First-principles data

- tetragonal TaFe2Ni in P4/mmm: r2SCAN + spin-orbit coupling orbital moment of Ta for a-axis magnetisation -0.035 μ_B, orbital moment of Fe for a-axis magnetisation 0.044 μ_B, orbital moment of Ni for a-axis magnetisation 0.005 μ_B
- monoclinic CuFeV2O7 in C2: r2SCAN + spin-orbit coupling orbital moment μL of Cu for b-axis magnetisation 0.013 μ_B
- ZrCoPtIn in F-43m: r2SCAN + spin-orbit coupling local orbital moment on Co for spin quantisation along the c axis 0.047 μ_B, orbital moment of Co for a-axis magnetisation 0.047 μ_B, orbital moment of Pt for a-axis magnetisation -0.001 μ_B
- tetragonal Ni4Cu5 in I4/mmm: r2SCAN + spin-orbit coupling local orbital moment on Ni for spin quantisation along the c axis 0.039 μ_B, Ni orbital magnetic moment (spin quantization axis along [1 −1 0]) 0.040 μ_B
- L12 Mn3Rh in Pm-3m: r2SCAN + spin-orbit coupling local orbital moment on Rh for spin quantisation along the c axis 0.019 μ_B
- orthorhombic Li5CrBr4Cl4 in Cmmm: r2SCAN + spin-orbit coupling local orbital moment on Cr for spin quantisation along the c axis -0.004 μ_B, local orbital moment on Br for spin quantisation along the c axis 0.001 μ_B
- cubic Ni7Pt in Fm-3m: r2SCAN + spin-orbit coupling orbital moment of Pt for a-axis magnetisation 0.065 μ_B
- trigonal Co2Pd in P-3m1: r2SCAN + spin-orbit coupling local orbital moment on Co for spin quantisation along the c axis 0.089 μ_B, local orbital moment on Pd for spin quantisation along the c axis 0.020 μ_B, orbital moment of Co for a-axis magnetisation 0.079 μ_B
- tetragonal MnRh2Ir in P4/mmm: r2SCAN + spin-orbit coupling local orbital moment on Mn for spin quantisation along the c axis 0.049 μ_B, local orbital moment on Ir for spin quantisation along the c axis -0.062 μ_B, orbital moment of Ir for a-axis magnetisation -0.019 μ_B
- orthorhombic CuMnIrS4 in Imma: r2SCAN + spin-orbit coupling orbital moment of Cu for a-axis magnetisation 0.003 μ_B, orbital moment of Ir for a-axis magnetisation 0.005 μ_B, orbital moment μL of Cu for b-axis magnetisation 0.006 μ_B
- tetragonal VMn2Co5 in I4/mmm: r2SCAN + spin-orbit coupling orbital moment of V for a-axis magnetisation -0.012 μ_B
- Hf6FeTe2 in P-62m: r2SCAN + spin-orbit coupling local orbital moment on Fe for spin quantisation along the c axis 0.049 μ_B, orbital moment of Fe for a-axis magnetisation 0.052 μ_B
- LaCo in R-3m: r2SCAN + spin-orbit coupling local orbital moment on La for spin quantisation along the c axis -0.003 μ_B, local orbital moment on Co for spin quantisation along the c axis 0.060 μ_B, orbital moment of La for a-axis magnetisation -0.001 μ_B, orbital moment of Co for a-axis magnetisation 0.059 μ_B
- cubic V2Si2O7 in Fd-3m: r2SCAN + spin-orbit coupling orbital moment of V for a-axis magnetisation -0.029 μ_B